{"compound": "ScAlN2(110) (Pmc21) [wurtzite (10-10)] on top of aluminum antimonide (110) (F-43m)", "method": "r²SCAN+rVV10", "work of separation per unit area [J m-2]": 1.12, "smallest cross-interface atomic separation [Å]": 1.89, "interfacial dipole shift [eV]": -2.09}